Computed values

When orthorhombic Ba4Pt2ZnCuSb4 [Imm2] is calculated with r²SCAN, the volume of the conventional unit cell is 722.2 Å³, the number of atoms in the cell is 24 and the volume per atom is 30.09 Å³. We ran r²SCAN on tetragonal Cu2HgSiSe4 [I-42m] and found that its cell volume V is 360.3 Å³ and its number of formula units Z is 2. We ran SCAN on body-centered cubic gold and found that its cell volume V (2 atoms) is 34.22 Å³ and its volume per atom is 17.11 Å³. When cubic Al4P3N [P-43m] is calculated with GGA-PBE, the unit cell volume is 143.5 Å³ and the number of atoms in the cell is 8. We ran MACE-MPA-0 (machine-learned potential) on CaCu5-type LaCo5 [P6/mmm] and found that its cell volume (6 atoms) is 87.53 Å³ and its volume per atom is 14.59 Å³. When NaLi2Se2S7 [Imm2] is calculated with HSE, the volume of the conventional unit cell is 521.7 Å³, the number of atoms in the cell is 24 and the volume per atom is 21.74 Å³. We ran r²SCAN+D3 on fluorite-type strontium chloride [Fm-3m] and found that its volume of the unit cell is 336.4 Å³, its number of atoms in the cell is 12 and its volume per atom is 28.03 Å³. We ran r²SCAN+rVV10 on trigonal SnTe5 [P-3m1] and found that its unit-cell volume (Z = 1) is 188.1 Å³. We ran GGA-PBEsol on hexagonal tungsten triselenide (WSe3) [P6/mmm] and found that its unit cell volume is 381.5 Å³ and its number of atoms in the cell is 12. We ran OFR2 on rhombohedral HgBiP [R3m] and found that its unit cell volume (hexagonal axes, 9 atoms) is 250.1 Å³. We ran r²SCAN on trigonal KLaZn2O4 [P-3m1] and found that its unit-cell volume is 121.7 Å³ and its number of formula units Z is 1. We ran r²SCAN on MoSi2-type HfPd2 and found that its unit cell volume (6 atoms) is 101.0 Å³. We ran r²SCAN+rVV10 on B1 rubidium chloride and found that its cell volume is 280.6 Å³, its number of atoms in the cell is 8 and its volume per atom is 35.08 Å³. When RhMnSe4 [C2/m] is calculated with rev-vdW-DF2, the unit-cell volume is 235.5 Å³ and the number of atoms in the cell is 12. We ran GGA-PBEsol on orthorhombic Hf4FeCu3 [Pmmm] and found that its volume of the conventional unit cell is 127.2 Å³ and its number of atoms in the cell is 8. We ran GGA-PBEsol on cubic NaO3Br [P2_13] and found that its cell volume V (Z = 4) is 297.1 Å³. When monoclinic AgMn5I12 [C2/m] is calculated with r²SCAN+U+rVV10, the volume of the unit cell (Z = 2) is 1215 Å³. When triclinic V2Al3 [P-1] is calculated with HSE, the cell volume V (5 atoms) is 71.23 Å³. When orthorhombic NbRuP [Pnma] is calculated with r²SCAN, the unit cell volume is 169.0 Å³ and the number of formula units Z is 4. We ran r²SCAN on monoclinic Na2Ta5N8 [P2/m] and found that its volume of the unit cell (Z = 1) is 176.0 Å³. When tetragonal strontium orthosilicate (Sr2SiO4) [I4/mmm] is calculated with r²SCAN, the volume of the unit cell is 168.7 Å³, the number of atoms in the cell is 14 and the volume per atom is 12.05 Å³. When Pb4SnSTe4 [Cm] is calculated with PET-OMAD-S (machine-learned potential), the conventional cell volume is 625.7 Å³ and the number of atoms in the cell is 20. When rhombohedral rhenium trichloride (ReCl3) [R-3m] is calculated with revPBE (remark: it relaxed far from the starting structure), the unit cell volume (hexagonal axes) is 2853 Å³ and the number of formula units Z is 18. We ran r²SCAN on Pt3RuNi4 [Pmm2] (remark: doubtful) and found that its volume of the conventional unit cell is 103.4 Å³, its number of formula units Z is 1 and its volume per atom is 12.93 Å³. When urea (CH4N2O) [P-42_1m] is calculated with r²SCAN+rVV10, the unit-cell volume (Z = 2) is 136.4 Å³. When Fe3Ir [P4/mmm] is calculated with PET-OMat-S (machine-learned potential), the unit-cell volume (4 atoms) is 51.21 Å³ and the volume per atom is 12.80 Å³. When orthorhombic Ca4SeSF4 [Cmmm] is calculated with BEEF-vdW, the unit cell volume is 359.5 Å³ and the number of atoms in the cell is 20. When monoclinic ZrPtSe3Te [Cm] is calculated with r²SCAN+D3(BJ), the cell volume V is 297.5 Å³ and the number of atoms in the cell is 12. We ran r²SCAN on orthorhombic Ti2NbTa2C5 [Imm2] and found that its unit cell volume is 216.1 Å³ and its number of atoms in the cell is 20. We ran LDA on trigonal Al4AsN3 [P3m1] and found that its volume of the unit cell (Z = 1) is 103.3 Å³. We ran AM05 on cubic Nb2MoIr [Fm-3m] and found that its volume of the unit cell (Z = 4) is 255.5 Å³ and its volume per atom is 15.97 Å³. When trigonal ordered Cd0.5Zn0.5Te [P3m1] is calculated with r²SCAN+D4, the unit cell volume (12 atoms) is 377.5 Å³.